Calculated properties

Formula & Symmetry & Case & Method & out-of-plane strain normal to (0001) [%] \\
\hline
GeSi7 & R-3m, #166 & +1.6% biaxial strain in the (0001) plane & r2SCAN meta-GGA & -0.640 \\